Computed values

* niobium monoboride contact on SiGe(001): r²SCAN with HSE06 band edges (remark: this method failed its lab check) n-type barrier height 0.60 eV, p-type barrier height 0.43 eV
* platinum contact on Ga2AsSb(001): r²SCAN with HSE06 band edges (remark: this method failed a lab check: a barrier's change between two contacts on one III–V crystal; this method failed a lab check: a barrier's change between two nitrides or other such compounds on Si or Ge) n-type barrier height 0.255 eV, p-type barrier height 0.157 eV
* film of hexagonal niobium disilicide (0001) on cubic rubidium hexachlorostannate (111): r²SCAN+rVV10 with HSE06 band edges (remark: this method failed a lab check: a barrier's change between two metals on one substrate) n-type barrier height 0.235 eV, p-type barrier height 3.54 eV
* film of orthorhombic Cu2SnTe3(101) on tetragonal hafnium oxide (101), lattice match 2: r²SCAN+rVV10 with HSE06 band edges (remark: this method failed a lab check: a barrier's change between two metals on one substrate) n-type barrier height 2.28 eV, p-type barrier height 4.02 eV